Calculated properties

half-Heusler TiFeSb, (110) slab
functional: r²SCAN+rVV10
vacuum work function: 4.19 eV

Ba4 Bi3 O10 (space group #139), (105) slab, a half layer of Ba2O termination above O
functional: r2SCAN meta-GGA
vacuum work function: 3.12 eV

YHfRh2 (space group P4/mmm), (100) surface, ending in 2 Rh over YHf
functional: r2SCAN meta-GGA
vacuum work function: 4.00 eV

Y3Zr2N4 (space group C2/m), (201) surface
functional: r2SCAN meta-GGA
vacuum work function: 2.80 eV

Ag1 Au1 Sc1 (space group #123), (110) slab, 9.9-Å-thick slab
functional: r2SCAN meta-GGA
vacuum work function: 4.09 eV

As1 Ru1 Sb1 (space group #31), (011) slab, a half layer of Sb termination above As
functional: r2SCAN meta-GGA
vacuum work function: 4.84 eV

Co2 Si1 Zn1 (space group #123), (110) slab, 3.8-Å-thick slab
functional: r2SCAN meta-GGA
vacuum work function: 4.82 eV

tetragonal SFRO, (101) slab, Fe termination above O
functional: r2SCAN meta-GGA
vacuum work function: 3.63 eV